OsSe2Cl12 (Fdd2), Mössbauer hyperfine parameters of 189Os; r2SCAN+rVV10; isomer shift δ at the Os site referred to the iridium-189 source 0.91 mm/s
KOsTeO6 (P312), Mössbauer hyperfine parameters of 189Os; r2SCAN; isomer shift δ at the Os site referred to the iridium-189 source -0.17 mm/s
Na2OsCdH6 (P-3m1), 189Os Mössbauer spectrum; r2SCAN; isomer shift δ at the Os site referred to the iridium-189 source 0.50 mm/s